[PBEsol] Pb2TiSnO6 in Pmm2: unit cell volume = 131.5 Å³, number of atoms in the cell = 10, volume per atom = 13.15 Å³
[LDA] Ir4HgGa3 in P4/mmm: cell volume V (Z = 1) = 114.6 Å³